{"formula": "Na₄Y₃AsS₈", "sg": "R3̄m, no. 166", "xc": "r2SCAN", "NN As–S separation [Å]": 2.64, "NN Y–S separation [Å]": 2.73, "NN Na–S separation [Å]": 2.88}
{"formula": "Ca5Rh2Bi", "sg": "I4/mcm", "xc": "r2SCAN", "total spin magnetization with SOC [μB per formula unit]": 0.42}
{"formula": "CaAsP₂", "sg": "P1̄, no. 2", "xc": "r2SCAN", "remark": "without LO-TO splitting", "highest Γ-point phonon frequency [cm^-1]": 451}
{"formula": "BiCdO₂F", "sg": "P2₁/m, no. 11", "xc": "r2SCAN+rVV10 shifted to the HSE06 gap", "RI at 589 nm (vibration direction 16° from a)": 2.04, "principal refractive index at 589 nm (axis inclined 20° to c)": 2.12, "refractive index nb at 589 nm": 2.14}